DFT results

With HSE06, we obtain for Cd2HgMgSSe3 (Pm) an enthalpy of mixing ΔH_mix from the Pm end members Cd3MgSSe3 and Hg3MgSSe3 of 2.519 meV atom⁻¹.